Simulation summary

formula; space group; theory; result
Hg1 Pd3; I4/mmm, No. 139; r2SCAN; "avg. Bader charge (Pd) -0.05 e; avg. Bader charge (Hg) 0.14 e"
La6 Mg1 Ru2; C2/m, No. 12; r2SCAN; "avg. Bader charge (La) 0.69 e; avg. Bader charge (Mg) -0.90 e; avg. Bader charge (Ru) -1.61 e"
Cu3Fe4CmO12; Im-3, No. 204; r2SCAN+U; "avg. Bader charge (Cu) 1.28 e; avg. Bader charge (Fe) 1.93 e; mean net Bader charge per curium atom 2.16 e; avg. Bader charge (O) -1.14 e"
C1 Eu1 O3; Pnma, No. 62; r2SCAN; "avg. Bader charge (Eu) 1.68 e; avg. Bader charge (C) 2.32 e; avg. Bader charge (O) -1.33 e"
Y2ZnGa2; C2/m; r2SCAN; "avg. Bader charge (Y) 1.55 e; avg. Bader charge (Zn) -0.60 e; avg. Bader charge (Ga) -1.25 e"
Au1 S3 Se1 Sn2; R-3m, No. 166; r2SCAN+rVV10; "avg. Bader charge (Au) 0.21 e; avg. Bader charge (Sn) 1.44 e; avg. Bader charge (Se) -0.71 e; avg. Bader charge (S) -0.79 e"
CaTe; P63/mmc; r2SCAN+rVV10; "avg. Bader charge (Ca) 1.47 e; avg. Bader charge (Te) -1.47 e"
Mn3Ni4Ge4; Immm; r2SCAN; "avg. Bader charge (Mn) 0.84 e; avg. Bader charge (Ni) -0.27 e; avg. Bader charge (Ge) -0.36 e"
Au1 Br1 Cl2 Rb1; C2/m, No. 12; r2SCAN+rVV10; "avg. Bader charge (Rb) 0.88 e; avg. Bader charge (Au) 0.54 e; avg. Bader charge (Br) -0.47 e; avg. Bader charge (Cl) -0.47 e"
Al4 Cu4 Sr3; I-43m, No. 217; r2SCAN; "avg. Bader charge (Sr) 1.33 e; avg. Bader charge (Cu) -1.79 e; avg. Bader charge (Al) 0.80 e"
C1 N3 Zr4; R-3m, No. 166; r2SCAN; "avg. Bader charge (Zr) 2.00 e; avg. Bader charge (C) -2.16 e; avg. Bader charge (N) -1.95 e"
Ti5WC5; C2/m; r2SCAN; "avg. Bader charge (Ti) 1.53 e; avg. Bader charge (W) 1.78 e; avg. Bader charge (C) -1.89 e"